Within r²SCAN+D4, titanium trisulphide (TiS₃) (space group P2₁/m) is found to have a unit cell volume of 149.6 Å³ and a number of atoms in the cell of 8.